DFT results

Zr2PdPtCu2In2 [P-4m2, no. 115]
functional: r2SCAN
convex hull distance ΔE_hull: 28 meV per atom
cohesive energy E_c: 4.82 eV/atom
D(E_F): 0.37 per eV per atom
γ_band: 7.04 mJ/(mol K²)
calculated density: 10.16 g/cm³
formation energy E_f calculated with spin–orbit coupling (SOC): -0.593 eV/atom